At the r²SCAN level, DyLiO<sub>12</sub>P<sub>4</sub> [C2/c] shows an electrons per atom (filled shells, Dy 5d) of 1.1, a band centre from the valence band top (filled shells, Dy 5d) of -3.27 eV, an electrons per atom (filled shells, P 3p) of 1.1, a band centre from the valence band top (filled shells, P 3p) of -5.43 eV, an electrons per atom (filled shells, O 2p) of 5.0 and a band centre from the valence band top (filled shells, O 2p) of -2.57 eV.

At the r2SCAN with HSE06 band edges level, W on the Sb site (W<sub>Sb</sub>) in F<sub>6</sub>LiSb [R-3] (remark: further charges may be stable) shows a zero phonon line (hole capture at charge 0) of 5.19 eV, a relaxation energy (hole capture at charge 0) of 1.50 eV, a mean phonon energy (hole capture at charge 0) of 77 meV, a lower bound on the Huang Rhys factor (hole capture at charge 0) of 19.5 and an emission peak if radiative (hole capture at charge 0) of 3.69 eV.